Calculated properties

Compound & Space group & Theory & Vibrational Helmholtz free energy at 50 K [meV per atom] & Vibrational Helmholtz free energy at 100 K [meV per atom] & Vibrational Helmholtz free energy at 200 K [meV per atom] & Vibrational Helmholtz free energy at 298 K [meV per atom] & Vibrational Helmholtz free energy at 600 K [meV per atom] & Vibrational Helmholtz free energy at 1000 K [meV per atom] \\
\hline
MnNbO4 & C2/m & r2SCAN+U & 70 & 69 & 61 & 45 & -37 & -202 \\